compound; space group; method; result
orthorhombic Fe2CoRh6; Fmmm; DFT-r2SCAN; "EFG tensor eigenvalue Vzz for Fe -1.75 ×10²¹ V/m²; EFG asymmetry parameter η at the Fe site 0.12; EFG tensor eigenvalue Vzz for Co -2.47 ×10²¹ V/m²; EFG asymmetry parameter η at the Co site 0.09; unsigned quadrupole coupling constant (QCC) of Co 25.1 MHz; Co NQR frequency ν_NQR (highest line) 5.38 MHz"
orthorhombic La2NTe; Cccm; r2SCAN+rVV10; "EFG tensor eigenvalue Vzz for La 15.3 ×10²¹ V/m²; EFG asymmetry parameter η at the La site 0.41; unsigned quadrupole coupling constant (QCC) of La 76.2 MHz; La NQR frequency ν_NQR (highest line) 16.0 MHz; EFG tensor eigenvalue Vzz for N -1.06 ×10²¹ V/m²; EFG asymmetry parameter η at the N site 0.54"